Computed values

Sc3Co2Ge3 in Cmcm was studied in MACE-MPA-0 (machine-learned potential), where its conventional cell volume (Z = 4) equals 524.6 Å³.